Formula & Symmetry & Theory & Result \\
\hline
ordered Mg$_{0.5}$Hg$_{0.5}$Se$_{0.5}$S$_{0.5}$ & R3m & r2SCAN+rVV10 & electrons per atom (filled shells, Hg 5d) 10; band centre from the valence band top (filled shells, Hg 5d) -6.57 eV; electrons per atom (filled shells, Se 4p) 5.1; band centre from the valence band top (filled shells, Se 4p) -2.33 eV; electrons per atom (filled shells, S 3p) 5.3; band centre from the valence band top (filled shells, S 3p) -2.86 eV \\
MgPt2Au & P4/mmm & r²SCAN & electrons per atom (filled shells, Pt 5d) 9.2; band centre from the Fermi level (filled shells, Pt 5d) -2.72 eV; electrons per atom (filled shells, Au 5d) 9.7; band centre from the Fermi level (filled shells, Au 5d) -4.56 eV \\
C$_{12}$H$_{11}$BrO$_{4}$ & P$\bar{1}$ & r2SCAN+rVV10 & electrons per atom (filled shells, Br 4p) 5.1; band centre from the valence band top (filled shells, Br 4p) -2.51 eV \\
Zr2Nb3Si4 & P21/c & r²SCAN & electrons per atom (filled shells, Zr 4d) 3.2; band centre from the Fermi level (filled shells, Zr 4d) -2.64 eV; electrons per atom (filled shells, Nb 4d) 4.5; band centre from the Fermi level (filled shells, Nb 4d) -2.82 eV; electrons per atom (filled shells, Si 3p) 2.8; band centre from the Fermi level (filled shells, Si 3p) -3.78 eV \\
copper cadmium gallium sulfide (CuCdGaS$_{3}$) & Cm & r²SCAN & electrons per atom (filled shells, Cu 3d) 9.8; band centre from the valence band top (filled shells, Cu 3d) -1.72 eV; electrons per atom (filled shells, Cd 4d) 10; band centre from the valence band top (filled shells, Cd 4d) -9.07 eV; electrons per atom (filled shells, Ga 4s) 1.0; band centre from the valence band top (filled shells, Ga 4s) -8.84 eV \\
C8H12NO5PS2 & P21/m & r2SCAN+rVV10 & electrons per atom (filled shells, O 2p) 4.7; band centre from the valence band top (filled shells, O 2p) -3.73 eV; electrons per atom (filled shells, N 2p) 4.3; band centre from the valence band top (filled shells, N 2p) -4.62 eV; electrons per atom (filled shells, S 3p) 3.1; band centre from the valence band top (filled shells, S 3p) -2.18 eV \\
intermetallic In$_{4}$Sn$_{2}$Bi & R$\bar{3}$m & r²SCAN & electrons per atom (filled shells, In 5s) 1.4; band centre from the Fermi level (filled shells, In 5s) -4.44 eV; electrons per atom (filled shells, In 5p) 1.7; band centre from the Fermi level (filled shells, In 5p) -3.78 eV; electrons per atom (filled shells, Sn 5s) 1.7; band centre from the Fermi level (filled shells, Sn 5s) -6.45 eV \\
NaBe2InF8 & C2/m & r²SCAN & electrons per atom (filled shells, In 5s) 0.4; band centre from the valence band top (filled shells, In 5s) -5.69 eV; electrons per atom (filled shells, In 5p) 0.5; band centre from the valence band top (filled shells, In 5p) -4.00 eV; electrons per atom (filled shells, F 2p) 5.6; band centre from the valence band top (filled shells, F 2p) -2.35 eV \\
iron(II) pyroborate & P$\bar{1}$ & r2SCAN+U & electrons per atom (filled shells, Fe 3d) 6.2; band centre from the valence band top (filled shells, Fe 3d) -3.48 eV; electrons per atom (filled shells, B 2p) 1.1; band centre from the valence band top (filled shells, B 2p) -6.82 eV; electrons per atom (filled shells, O 2p) 5.1; band centre from the valence band top (filled shells, O 2p) -5.13 eV \\
MgZrO3 & R-3 & r²SCAN & electrons per atom (filled shells, Zr 4d) 1.8; band centre from the valence band top (filled shells, Zr 4d) -2.55 eV; electrons per atom (filled shells, O 2p) 5.1; band centre from the valence band top (filled shells, O 2p) -1.57 eV \\
C15H10CsNO5 & P21 & r2SCAN+rVV10 & electrons per atom (filled shells, N 2p) 3.5; band centre from the valence band top (filled shells, N 2p) -5.93 eV; electrons per atom (filled shells, H 1s) 0.7; band centre from the valence band top (filled shells, H 1s) -5.66 eV \\
thallium barium yttrium oxide (TlBa$_{2}$YO$_{5}$) & Cmc2$_{1}$ & r²SCAN & electrons per atom (filled shells, Tl 6s) 0.9; band centre from the valence band top (filled shells, Tl 6s) -5.22 eV; electrons per atom (filled shells, Tl 6p) 0.8; band centre from the valence band top (filled shells, Tl 6p) -2.56 eV; electrons per atom (filled shells, Ba 5p) 5.9; band centre from the valence band top (filled shells, Ba 5p) -10.51 eV \\
HfNi4Au & F-43m & r²SCAN & electrons per atom (filled shells, Hf 5d) 3.2; band centre from the Fermi level (filled shells, Hf 5d) -3.04 eV; electrons per atom (filled shells, Ni 3d) 8.9; band centre from the Fermi level (filled shells, Ni 3d) -1.93 eV; electrons per atom (filled shells, Au 5d) 9.6; band centre from the Fermi level (filled shells, Au 5d) -5.24 eV \\
CuMn$_{2}$Se$_{2}$S$_{2}$ & F$\bar{4}$3m & r²SCAN & electrons per atom (filled shells, S 3p) 4.8; band centre from the Fermi level (filled shells, S 3p) -3.73 eV \\
barium nickel protactinium selenide (BaNiPaSe$_{4}$) & P2$_{1}$/m & r2SCAN+rVV10 & electrons per atom (filled shells, Ba 5p) 6.0; band centre from the Fermi level (filled shells, Ba 5p) -13.60 eV; electrons per atom (filled shells, Ni 3d) 8.8; band centre from the Fermi level (filled shells, Ni 3d) -1.61 eV; electrons per atom (filled shells, Pa 6d) 2.8; electrons per atom (filled shells, Pa 5f) 1.7 \\
Pb$_{2}$Al$_{2}$Si$_{2}$O$_{9}$ & Pbcn & r²SCAN & electrons per atom (filled shells, Si 3p) 0.9; band centre from the valence band top (filled shells, Si 3p) -5.20 eV; electrons per atom (filled shells, O 2p) 5.1; band centre from the valence band top (filled shells, O 2p) -3.17 eV \\